{"formula": "Mg6CuIn", "sg": "I4/mmm", "xc": "DFT-r2SCAN", "mean atoms-in-molecules (AIM) charge on Mg [e]": 0.61, "mean atoms-in-molecules (AIM) charge on Cu [e]": -1.46, "mean atoms-in-molecules (AIM) charge on In [e]": -2.23}
{"formula": "CrYO4F", "sg": "C2/m, no. 12", "xc": "DFT-r2SCAN", "wavenumber of the most intense infrared band [1/cm]": 837, "IR intensity of the most intense mode [km/mol]": 1329, "sum of infrared (IR) band intensities [km/mol]": 4979, "frequency of the highest polar LO mode [1/cm]": 1080}
{"formula": "Ga4SrO7", "sg": "C2/c, no. 15", "xc": "DFT-HSE06", "optical permittivity ε_opt": 2.96, "optical refractive index": 1.72, "birefringence": 0.037, "sub-gap reflectivity R": 0.070, "electronic polarizability volume [Å³ per formula unit]": 16.1}
{"formula": "Zn3Co3Mn2", "sg": "Pmmm, no. 47", "xc": "r2SCAN + SOC", "spin-only magnetisation [T]": 1.36}
{"formula": "orthorhombic copper monotelluride", "xc": "PBEsol + SOC", "electron–phonon mass-enhancement parameter λ": 0.55, "relative contribution of the three lowest phonon branches to λ [%]": 65, "superconducting critical temperature Tc [K]": 0.63, "Tc (anisotropic) [K]": 2.1, "Tc (McMillan) [K]": 0.77, "Allen–Dynes Tc [K]": 0.79}
{"formula": "Al3Zr2Sc3", "sg": "Immm, no. 71", "xc": "DFT-r2SCAN", "average QTAIM atomic volume of Sc [Å3]": 13.1, "average QTAIM atomic volume of Zr [Å3]": 21.7, "average QTAIM atomic volume of Al [Å3]": 26.8}
{"formula": "Zn2ScAlS5", "sg": "R3m", "xc": "optB86b-vdW", "magnetic moment per atom [μ_B/atom]": 0.00}
{"formula": "LaLu3S4F4", "sg": "Imm2", "xc": "DFT-PBEsol", "remark": "without LO-TO splitting", "highest-frequency Γ mode without LO–TO splitting [1/cm]": 418}
{"formula": "Sc4Sb2PS", "sg": "P2/m", "case": "neutral Sb vacancy (site 1 of 2), 32-atom cell", "xc": "DFT-PBEsol", "near-Fermi-level density of states (DOS, window half-width ≈ 0.4 eV) [states/eV per atom]": 0.456}
{"formula": "SnCdSbAs", "sg": "Cc, no. 9", "xc": "r2SCAN+rVV10", "occupied Sb 5s band center relative to the Fermi level [eV]": -9.29, "per-atom electron population of the occupied Sb(5p) states": 3.8, "occupied Sb 5p band center relative to the Fermi level [eV]": -2.38, "per-atom electron population of the occupied As(4s) states": 1.7, "occupied As 4s band center relative to the Fermi level [eV]": -11.00, "per-atom electron population of the occupied As(4p) states": 4.0}
{"formula": "TcMgEu2O6", "sg": "C2/m, no. 12", "xc": "DFT-r2SCAN", "magnetic moment per atom [μ_B/atom]": 1.50}
{"formula": "Zn2Rh4Ba3", "sg": "C2/m, no. 12", "xc": "DFT-r2SCAN", "ΔHf [eV per atom]": -0.34}